Computed values

- thallium(0001) in contact with hafnium silicate (101) (zircon type): r²SCAN+rVV10 with HSE06 band edges n-type SBH 3.25 eV
- tetragonal tungsten monoboride (001) contact to orthorhombic dicesium trisulfide (010): r²SCAN+rVV10 with HSE06 band edges (remark: this method failed a lab check: a barrier's change between two metals on one substrate) n-type SBH 1.41 eV, p-type SBH 1.01 eV